Calculated properties

Calculations on Pt2ZnAl2 (#164) with DFT (r2SCAN) yield a density of states at the Fermi level of 0.29 per eV per atom.

Calculations on Pd3Bi2S2 (#12) with DFT (r2SCAN) yield a density of states at the Fermi level of 0.28 per eV per atom.

With DFT (r2SCAN), we obtain for ScCuAu4 (#123) a density of states at the Fermi level of 0.34 per eV per atom.

With DFT (r2SCAN), we obtain for Nb4MnRu3 (#123) a density of states at the Fermi level of 0.72 per eV per atom.

Calculations on V4BC2 (Cmcm) with DFT (r2SCAN) yield a density of states at the Fermi level of 0.45 per eV per atom.

Calculations on LiSmGe2 (#62) with DFT (r2SCAN) yield a density of states at the Fermi level of 0.31 per eV per atom.

Calculations on MgAg6Sn (P4/mmm) with DFT (r2SCAN) yield a density of states at the Fermi level of 0.30 per eV per atom.

Calculations on BaSrIn2 (#225) with DFT (r2SCAN) yield a density of states at the Fermi level of 0.57 per eV per atom.